DFT results

Formula	Space group	Case	Theory	Heat-carrier mean free path (median) [nm]	Median heat-carrier speed [km s⁻¹]	Median heat-carrier lifetime [ps]
Mo$_3$WTe$_2$Se$_6$	P$\bar{6}$m2, No. 187	T/K = 600	r²SCAN+rVV10	57	2.6	19
Ba2Mn2Bi2O	P63/mmc	at 300 K	r²SCAN+rVV10	34	1.6	25
Ba$_2$AsP	Cm, No. 8	T/K = 600	r²SCAN+rVV10	12	2.0	5.1
MnZn$_4$OS$_4$	Cm, No. 8	T/K = 300	r2SCAN	140	2.8	49
Li2CoSiO4	Pna21	at 300 K	r²SCAN+U	79	3.5	20
PtRb$_2$Se$_2$	Immm, No. 71	T/K = 600	r²SCAN+rVV10	8.9	1.8	4.4
Bi$_2$ZnCaBa	Cmc2$_1$, No. 36	T/K = 300	r²SCAN+rVV10	19	1.5	12
TaGaO$_4$	C2/m, No. 12	T/K = 600	r2SCAN	27	2.8	7.1
LaAuOSe	Cmme	at 300 K	r2SCAN	7.8	1.7	6.0
Ba3Ge2B6O16	P-1	at 600 K	r2SCAN	2.2	2.4	1.4
Zn3TeS2	Cc	at 300 K	r2SCAN	220	2.3	92
Sc$_5$La$_3$O$_{12}$	Ia$\bar{3}$d, No. 230	T/K = 300	r2SCAN	79	3.3	20
MoSmO$_4$Cl	C2/m, No. 12	T/K = 300	r2SCAN	15	2.6	5.0
Al$_{10}$Ba$_3$GeO$_{20}$	C2/m, No. 12	T/K = 300	r2SCAN	65	3.2	18
In$_2$ZnTeS$_3$	P2/m, No. 10	T/K = 300	r²SCAN+rVV10	70	1.8	35
Co$_3$O$_2$F$_4$	P2$_1$/c, No. 14	T/K = 300	r²SCAN+U	17	3.1	5.0
Ga$_2$Co$_{21}$B$_6$	Fm$\bar{3}$m, No. 225	T/K = 600	r2SCAN	8.6	2.8	3.2
NaAsS$_2$	P2$_1$/c, No. 14	T/K = 300	r2SCAN	14	1.8	6.4
CrInCl$_6$	C2, No. 5	T/K = 600	r²SCAN+U+rVV10	17	2.2	6.5
Pd$_3$NiCaO$_8$	R$\bar{3}$m, No. 166	T/K = 300	r²SCAN+U	80	3.7	19
α-Hf	-	T/K = 600	r2SCAN	14	1.7	7.5
In2HfO5	Pnma	at 300 K	r2SCAN	16	2.6	5.9
Gd$_2$BaSe$_4$	Pnma, No. 62	T/K = 300	r²SCAN+rVV10	26	1.8	13
Cu3TaTeSe3	R3m	at 600 K	r2SCAN	49	1.8	26